Computed values

PBEsol+DMFT run on TiTa₃ (P4/mmm) finished: electronic heat capacity coefficient γ = 16.592 mJ/(mol K²)
PBEsol+DMFT run on Zr₃NiO (Cmcm), under biaxial strain of +2% in the (001) plane finished: electronic heat capacity coefficient γ = 9.185 mJ/(mol K²)
DFT (r2SCAN) run on SrHfZr2N4 (R3m) finished: energy above hull = 19 meV/atom, cohesive energy = 6.60 eV/atom, states at Fermi level = 0.21 per eV per atom, unenhanced Sommerfeld coefficient = 3.92 mJ/(mol K²), density = 8.00 g/cm³, formation energy with spin-orbit coupling = -1.764 eV/atom
DFT (r2SCAN) run on Sr₃Cu₂Au₄ (C2/m) finished: energy above hull = 36 meV/atom, cohesive energy = 3.58 eV/atom, states at Fermi level = 0.34 per eV per atom, unenhanced Sommerfeld coefficient = 7.20 mJ/(mol K²), density = 8.92 g/cm³, formation energy with spin-orbit coupling = -0.594 eV/atom